Simulation summary

Crystal  Symmetry  System  Functional  Remark  Result
SrNiAuZn  No. 160  -  DFT-r2SCAN  -  wavenumber of the lowest-lying optical phonon at the Brillouin zone centre (negative if imaginary) 72.60 cm⁻¹
niobium monotelluride (NbTe)  No. 187  -  DFT-HSE06  -  wavenumber of the lowest-lying optical phonon at the Brillouin zone centre (negative if imaginary) 237.9 cm⁻¹
MoAlB₄  No. 191  under uniaxial strain of -2.4% in the [11̄00] direction  DFT-PBEsol  -  wavenumber of the lowest-lying optical phonon at the Brillouin zone centre (negative if imaginary) 132.7 cm⁻¹
TaIr₂In  No. 225  -  MACE-MPA-0 (machine-learned potential)  -  wavenumber of the lowest-lying optical phonon at the Brillouin zone centre (negative if imaginary) 73.37 cm⁻¹
La₂Al₂TeSe₃  No. 6  lattice parameters set to La₂Ga₂TeSe₃ values  DFT-PBEsol  -  wavenumber of the lowest-lying optical phonon at the Brillouin zone centre (negative if imaginary) 77.78 cm⁻¹
BaSrPdSi  No. 160  -  DFT-PBEsol  -  wavenumber of the lowest-lying optical phonon at the Brillouin zone centre (negative if imaginary) 65.52 cm⁻¹; ρ_ph(300 K) in the ab plane 44.64 uOhm cm; phonon-limited resistivity along the c axis at 300 K 521.3 uOhm cm; electron-phonon coupling strength λ 0.324; electronic mean free path at T = 300 K 7.107 nm
Pd₂AgZn  No. 225  at 4 GPa  PET-OMAD-S (machine-learned potential)  -  wavenumber of the lowest-lying optical phonon at the Brillouin zone centre (negative if imaginary) 154.6 cm⁻¹
HfAlC₂  No. 123  under uniaxial strain of -1.2% in the [001] direction  HISS  -  wavenumber of the lowest-lying optical phonon at the Brillouin zone centre (negative if imaginary) 196.4 cm⁻¹
methane (CH₄)  No. 217  at 0.5 GPa  rVV10  doubtful: two programs disagree under rVV10  wavenumber of the lowest-lying optical phonon at the Brillouin zone centre (negative if imaginary) 175.9 cm⁻¹
Al4NP2As  Pmm2  -1% uniaxial strain along [001]  DFT-PBEsol  -  wavenumber of the lowest-lying optical phonon at the Brillouin zone centre (negative if imaginary) 87.46 cm⁻¹
GeSi₃  No. 8  -  DFT-r2SCAN  -  wavenumber of the lowest-lying optical phonon at the Brillouin zone centre (negative if imaginary) 91.24 cm⁻¹
TiAg  No. 51  ε_biax = +1.2% in the (010) plane  DFT-r2SCAN  -  wavenumber of the lowest-lying optical phonon at the Brillouin zone centre (negative if imaginary) 85.48 cm⁻¹